Computed values

[a learned potential, quasi-harmonic to first order, on a structure that the potential relaxed and DFT didn't] Cr₂O₅ (space group #59): mean linear thermal expansion at 300 K by a learned potential = 17.7 10⁻⁶/K, mean Grüneisen parameter at 300 K by a learned potential = 0.58, thermal pressure coefficient at 300 K by a learned potential = 1.27 MPa/K, thermal expansion along a at 300 K by a learned potential = -3.6 10⁻⁶/K, thermal expansion along b at 300 K by a learned potential = 1.1 10⁻⁶/K, thermal expansion along c at 300 K by a learned potential = 55.6 10⁻⁶/K
[a learned potential, quasi-harmonic to first order, on a structure that the potential relaxed and DFT didn't] Ho₂TlGe₂ (space group #127): mean linear thermal expansion at 300 K by a learned potential = 14.8 10⁻⁶/K, mean Grüneisen parameter at 300 K by a learned potential = 1.81, thermal pressure coefficient at 300 K by a learned potential = 3.22 MPa/K, thermal expansion along a at 300 K by a learned potential = 20.7 10⁻⁶/K, thermal expansion along b at 300 K by a learned potential = 20.7 10⁻⁶/K, thermal expansion along c at 300 K by a learned potential = 2.9 10⁻⁶/K
[a learned potential, quasi-harmonic to first order, on a structure that the potential relaxed and DFT didn't] K2Sr2PbO5 (space group C2/m): mean linear thermal expansion at 300 K by a learned potential = 14.8 10⁻⁶/K, mean linear thermal expansion from 300 to 1000 K by a learned potential = 16.0 10⁻⁶/K, mean Grüneisen parameter at 300 K by a learned potential = 1.39, thermal pressure coefficient at 300 K by a learned potential = 3.11 MPa/K
[a learned potential, quasi-harmonic to first order, on a structure that the potential relaxed and DFT didn't] Mn₂S₃O₁₂ (space group #19): mean linear thermal expansion at 300 K by a learned potential = 11.6 10⁻⁶/K, mean linear thermal expansion from 300 to 1000 K by a learned potential = 13.4 10⁻⁶/K, mean Grüneisen parameter at 300 K by a learned potential = 0.76, thermal pressure coefficient at 300 K by a learned potential = 1.51 MPa/K, thermal expansion along a at 300 K by a learned potential = 15.7 10⁻⁶/K, thermal expansion along b at 300 K by a learned potential = 9.5 10⁻⁶/K
[a learned potential, quasi-harmonic to first order, on a structure that the potential relaxed and DFT didn't] MgNiN (space group #187): mean linear thermal expansion at 300 K by a learned potential = 5.6 10⁻⁶/K, mean linear thermal expansion from 300 to 1000 K by a learned potential = 7.4 10⁻⁶/K, mean Grüneisen parameter at 300 K by a learned potential = 0.68, thermal pressure coefficient at 300 K by a learned potential = 1.60 MPa/K, thermal expansion along a at 300 K by a learned potential = 7.9 10⁻⁶/K, thermal expansion along b at 300 K by a learned potential = 7.9 10⁻⁶/K
[a learned potential, quasi-harmonic to first order, on a structure that the potential relaxed and DFT didn't] MgSnF₆ (space group #148): mean linear thermal expansion at 300 K by a learned potential = 32.3 10⁻⁶/K, mean Grüneisen parameter at 300 K by a learned potential = 0.60, thermal pressure coefficient at 300 K by a learned potential = 1.48 MPa/K, thermal expansion along a at 300 K by a learned potential = 51.2 10⁻⁶/K, thermal expansion along b at 300 K by a learned potential = 51.2 10⁻⁶/K, thermal expansion along c at 300 K by a learned potential = -5.4 10⁻⁶/K
[a learned potential, quasi-harmonic to first order, on a structure that the potential relaxed and DFT didn't] Nd₃N₂Se (space group #164): mean linear thermal expansion at 300 K by a learned potential = 8.6 10⁻⁶/K, mean linear thermal expansion from 300 to 1000 K by a learned potential = 9.2 10⁻⁶/K, mean Grüneisen parameter at 300 K by a learned potential = 1.56, thermal pressure coefficient at 300 K by a learned potential = 3.08 MPa/K, thermal expansion along a at 300 K by a learned potential = 9.4 10⁻⁶/K, thermal expansion along b at 300 K by a learned potential = 9.4 10⁻⁶/K
[a learned potential, quasi-harmonic to first order, on a structure that the potential relaxed and DFT didn't] BaSrPt (space group #160): mean linear thermal expansion at 300 K by a learned potential = 11.9 10⁻⁶/K, mean linear thermal expansion from 300 to 1000 K by a learned potential = 12.1 10⁻⁶/K, mean Grüneisen parameter at 300 K by a learned potential = 0.66, thermal pressure coefficient at 300 K by a learned potential = 0.67 MPa/K, thermal expansion along a at 300 K by a learned potential = 11.9 10⁻⁶/K, thermal expansion along b at 300 K by a learned potential = 11.9 10⁻⁶/K